DFT results

Within OFR2, AuPtZn₂ (P4/mmm, No. 123) is found to have a DOS within ~0.4 eV of EF of 0.293 states/eV per atom.
Within HSEsol, a 2D form of CoMn₂O₆ (C2/m, No. 12) (1 monolayer) (remark: not the ground state) is found to have an E_vac − E_CBM of 6.9 eV.
BaIr (P6₃/mmc, No. 194) was studied in r²SCAN, where its volume-normalized absorption cross section of a small nanosphere in water (400–700 nm) equals 8.9 μm²/μm³ and its volume-normalized absorption cross section of a small nanosphere in water (700–1350 nm) equals 4.8 μm²/μm³.
AsBiCa₂Zn (P2₁/m, No. 11) was studied in r²SCAN+rVV10 and r²SCAN, where its conduction-band Fröhlich electron–phonon coupling constant equals 0.718, its binding energy of the electron polaron equals 16 meV, its electron polaron mass equals 0.75 m_e, its hole polaron coupling constant (Froehlich alpha) equals 0.397, its polaron binding energy for holes equals 9.0 meV and its hole effective mass including the polaron correction equals 0.13 m_e.